Calculated properties

MgCr$_{5}$Te$_{8}$ in No. 216 by WC (remark: another spin order may be lower) -> total spin moment 16.00 μB per formula unit
TaVCo$_{2}$As$_{2}$ in No. 31 by r²SCAN -> total spin moment 0.00 μB per formula unit
LiInSe$_{2}$ in No. 164 by HSEsol -> total spin moment 0.00 μB per formula unit
EuAl3AmO7 in Cmm2 by r²SCAN -> total spin moment 13.00 μB per formula unit
Co$_{2}$PdSn$_{2}$ in No. 139 by r²SCAN -> total spin moment 3.36 μB per formula unit
KVCl$_{3}$ in No. 194 by PBEsol (remark: not the ground state) -> total spin moment 2.40 μB per formula unit
In$_{2}$SiBr$_{6}$ in No. 225 by optB86b-vdW -> total spin moment 0.00 μB per formula unit
RbB$_{4}$CN$_{3}$ in No. 63 by r²SCAN -> total spin moment 0.00 μB per formula unit
PmTaBr8 in P21/c by r2SCAN+rVV10 (remark: 4f moments left out) -> total spin moment 0.00 μB per formula unit
SmInN$_{2}$ in No. 166 by r2SCAN+rVV10 (remark: 4f moments left out) -> total spin moment 0.00 μB per formula unit
CoPt$_{3}$Cu$_{4}$ in No. 12 by HSEsol (remark: another spin order may be lower) -> total spin moment 2.43 μB per formula unit
Ta$_{2}$ReFeAl$_{2}$ in No. 63 by r²SCAN (remark: the magnetic order is undecided) -> total spin moment 1.94 μB per formula unit
InGe$_{3}$N$_{3}$ in No. 14 by r²SCAN -> total spin moment 0.00 μB per formula unit
CrTi$_{6}$C$_{4}$Al in No. 187 by PBEsol (remark: another spin order may be lower) -> total spin moment 2.20 μB per formula unit
Cu$_{2}$CdSiTe$_{2}$Se$_{2}$ in No. 42 by HSEsol -> total spin moment 0.00 μB per formula unit
Nb$_{4}$CoBe in No. 124 by r²SCAN -> total spin moment 0.00 μB per formula unit
Ni$_{5}$(TeO$_{3}$)$_{4}$Cl$_{2}$ in No. 15 by r2SCAN+U+rVV10 -> total spin moment 0.00 μB per formula unit
Zn2Cr3O8 in C2/m by rMS-RPBEl (remark: another spin order may be lower) -> total spin moment 6.00 μB per formula unit
CsCuS2 in Cmcm by r2SCAN+rVV10 -> total spin moment 0.00 μB per formula unit
Y3Rh2Ge in Pnma by r²SCAN -> total spin moment 0.00 μB per formula unit
CrF3·2H2O in P21/c by r2SCAN+U+rVV10 -> total spin moment 0.00 μB per formula unit
RbAuHfTe3 in P-1 by r2SCAN+rVV10 -> total spin moment 0.00 μB per formula unit
NbMnSi in No. 189 by LDA (remark: doubtful: a missing or small moment may come from starting with too little spin, or none) -> total spin moment 0.00 μB per formula unit
Mn$_{2}$SbBr in No. 160 by PBEsol -> total spin moment 0.0 μB per formula unit